{"formula": "NdPtIn", "sg": "P-62m", "xc": "r2SCAN", "volume per atom [Å³ per atom]": 23.1}